First-principles data

At the r²SCAN level, Ca2PdAlO6 in P21/c shows a σ_abs/V for a small spherical nanoparticle in water at λ = 400–700 nm of 6.7 μm²/μm³ and a σ_abs/V for a small spherical nanoparticle in water at λ = 700–1350 nm of 4.0 μm²/μm³. At the r²SCAN level, Pd4PtAg3 in C2/m shows a σ_abs/V for a small spherical nanoparticle in water at λ = 400–700 nm of 20 μm²/μm³ and a σ_abs/V for a small spherical nanoparticle in water at λ = 700–1350 nm of 4.4 μm²/μm³. At the r²SCAN level, La3Rh4Al7 in C2/m shows a σ_abs/V for a small spherical nanoparticle in water at λ = 400–700 nm of 18 μm²/μm³ and a σ_abs/V for a small spherical nanoparticle in water at λ = 700–1350 nm of 4.4 μm²/μm³. At the r²SCAN level, Fe2GaSi in P4/mmm shows a σ_abs/V for a small spherical nanoparticle in water at λ = 400–700 nm of 15 μm²/μm³ and a σ_abs/V for a small spherical nanoparticle in water at λ = 700–1350 nm of 8.0 μm²/μm³. According to r²SCAN, Y2Pd4Al3 in Cmce has a σ_abs/V for a small spherical nanoparticle in water at λ = 400–700 nm of 22 μm²/μm³ and a σ_abs/V for a small spherical nanoparticle in water at λ = 700–1350 nm of 5.5 μm²/μm³. According to r²SCAN, BaPd2Al2 in I4/mmm has a σ_abs/V for a small spherical nanoparticle in water at λ = 400–700 nm of 35 μm²/μm³ and a σ_abs/V for a small spherical nanoparticle in water at λ = 700–1350 nm of 3.4 μm²/μm³. According to r²SCAN, AcScPd2Ga2 in P-3m1 has a σ_abs/V for a small spherical nanoparticle in water at λ = 400–700 nm of 22 μm²/μm³ and a σ_abs/V for a small spherical nanoparticle in water at λ = 700–1350 nm of 6.0 μm²/μm³. At the r²SCAN level, C15 SrIr2 shows a σ_abs/V for a small spherical nanoparticle in water at λ = 400–700 nm of 13 μm²/μm³ and a σ_abs/V for a small spherical nanoparticle in water at λ = 700–1350 nm of 2.4 μm²/μm³. According to r²SCAN, ordered LaIn0.2Ga0.8 in P4/mmm has a σ_abs/V for a small spherical nanoparticle in water at λ = 400–700 nm of 16 μm²/μm³ and a σ_abs/V for a small spherical nanoparticle in water at λ = 700–1350 nm of 3.5 μm²/μm³. At the r²SCAN level, Sc2Ti3Zn2 in R3m shows a σ_abs/V for a small spherical nanoparticle in water at λ = 400–700 nm of 15 μm²/μm³ and a σ_abs/V for a small spherical nanoparticle in water at λ = 700–1350 nm of 4.8 μm²/μm³. According to r²SCAN, Ba2Au3Zn6 in P-62m has a σ_abs/V for a small spherical nanoparticle in water at λ = 400–700 nm of 20 μm²/μm³ and a σ_abs/V for a small spherical nanoparticle in water at λ = 700–1350 nm of 4.6 μm²/μm³. At the r²SCAN level, CaPtAg in Cmcm shows a σ_abs/V for a small spherical nanoparticle in water at λ = 400–700 nm of 24 μm²/μm³ and a σ_abs/V for a small spherical nanoparticle in water at λ = 700–1350 nm of 6.4 μm²/μm³. At the r²SCAN level, Y5Ge3O in P63/mcm shows a σ_abs/V for a small spherical nanoparticle in water at λ = 400–700 nm of 13 μm²/μm³ and a σ_abs/V for a small spherical nanoparticle in water at λ = 700–1350 nm of 6.1 μm²/μm³. According to r²SCAN, Y4AuAl12 in Im-3m has a σ_abs/V for a small spherical nanoparticle in water at λ = 400–700 nm of 11 μm²/μm³ and a σ_abs/V for a small spherical nanoparticle in water at λ = 700–1350 nm of 4.2 μm²/μm³. At the r²SCAN level, Ba2NiGa7 in P-4m2 shows a σ_abs/V for a small spherical nanoparticle in water at λ = 400–700 nm of 15 μm²/μm³ and a σ_abs/V for a small spherical nanoparticle in water at λ = 700–1350 nm of 5.4 μm²/μm³. At the r²SCAN level, Zn4Al in I4/m shows a σ_abs/V for a small spherical nanoparticle in water at λ = 400–700 nm of 7.4 μm²/μm³ and a σ_abs/V for a small spherical nanoparticle in water at λ = 700–1350 nm of 0.28 μm²/μm³. According to r²SCAN, Ti8AgZn3 in P4/mmm has a σ_abs/V for a small spherical nanoparticle in water at λ = 400–700 nm of 15 μm²/μm³ and a σ_abs/V for a small spherical nanoparticle in water at λ = 700–1350 nm of 3.8 μm²/μm³. According to r²SCAN, Hf3RhSi3 in Cmcm has a σ_abs/V for a small spherical nanoparticle in water at λ = 400–700 nm of 15 μm²/μm³ and a σ_abs/V for a small spherical nanoparticle in water at λ = 700–1350 nm of 5.1 μm²/μm³. According to r²SCAN, Ti2CoB2 in P4/mbm has a σ_abs/V for a small spherical nanoparticle in water at λ = 400–700 nm of 10 μm²/μm³ and a σ_abs/V for a small spherical nanoparticle in water at λ = 700–1350 nm of 4.8 μm²/μm³. According to r²SCAN, ordered Mn3Ge0.5Si0.5 in P4/mmm has a σ_abs/V for a small spherical nanoparticle in water at λ = 400–700 nm of 14 μm²/μm³ and a σ_abs/V for a small spherical nanoparticle in water at λ = 700–1350 nm of 4.4 μm²/μm³. At the r²SCAN level, Ca2InGe2 in P4/mbm shows a σ_abs/V for a small spherical nanoparticle in water at λ = 400–700 nm of 15 μm²/μm³ and a σ_abs/V for a small spherical nanoparticle in water at λ = 700–1350 nm of 6.8 μm²/μm³. According to r²SCAN, PrPtGa in Pnma has a σ_abs/V for a small spherical nanoparticle in water at λ = 400–700 nm of 21 μm²/μm³ and a σ_abs/V for a small spherical nanoparticle in water at λ = 700–1350 nm of 5.2 μm²/μm³. According to r²SCAN, Ca2In3Si2 in C2/m has a σ_abs/V for a small spherical nanoparticle in water at λ = 400–700 nm of 14 μm²/μm³ and a σ_abs/V for a small spherical nanoparticle in water at λ = 700–1350 nm of 4.6 μm²/μm³. According to r²SCAN, NiAlAs in F-43m has a σ_abs/V for a small spherical nanoparticle in water at λ = 400–700 nm of 8.2 μm²/μm³ and a σ_abs/V for a small spherical nanoparticle in water at λ = 700–1350 nm of 3.9 μm²/μm³. At the r²SCAN level, BaIrPdIn2 in P4/nmm shows a σ_abs/V for a small spherical nanoparticle in water at λ = 400–700 nm of 25 μm²/μm³ and a σ_abs/V for a small spherical nanoparticle in water at λ = 700–1350 nm of 6.1 μm²/μm³. At the r²SCAN level, LaScTaIr2 in I-4m2 shows a σ_abs/V for a small spherical nanoparticle in water at λ = 400–700 nm of 14 μm²/μm³ and a σ_abs/V for a small spherical nanoparticle in water at λ = 700–1350 nm of 5.4 μm²/μm³. At the r²SCAN level, Sr3Ag4Au2 in C2/m shows a σ_abs/V for a small spherical nanoparticle in water at λ = 400–700 nm of 30 μm²/μm³ and a σ_abs/V for a small spherical nanoparticle in water at λ = 700–1350 nm of 11 μm²/μm³. At the r²SCAN level, Ba5Pt2In in Immm shows a σ_abs/V for a small spherical nanoparticle in water at λ = 400–700 nm of 30 μm²/μm³ and a σ_abs/V for a small spherical nanoparticle in water at λ = 700–1350 nm of 9.4 μm²/μm³. At the r²SCAN level, Nb4AuC2S in P-6m2 shows a σ_abs/V for a small spherical nanoparticle in water at λ = 400–700 nm of 15 μm²/μm³ and a σ_abs/V for a small spherical nanoparticle in water at λ = 700–1350 nm of 3.9 μm²/μm³. At the r²SCAN level, NaPd3Ge2 in Imma shows a σ_abs/V for a small spherical nanoparticle in water at λ = 400–700 nm of 18 μm²/μm³ and a σ_abs/V for a small spherical nanoparticle in water at λ = 700–1350 nm of 6.2 μm²/μm³. At the r²SCAN level, V4Mo3Rh in Pmmm shows a σ_abs/V for a small spherical nanoparticle in water at λ = 400–700 nm of 9.8 μm²/μm³ and a σ_abs/V for a small spherical nanoparticle in water at λ = 700–1350 nm of 2.8 μm²/μm³. At the r²SCAN level, Rh4IrZn5 in P4/mmm shows a σ_abs/V for a small spherical nanoparticle in water at λ = 400–700 nm of 21 μm²/μm³ and a σ_abs/V for a small spherical nanoparticle in water at λ = 700–1350 nm of 6.4 μm²/μm³.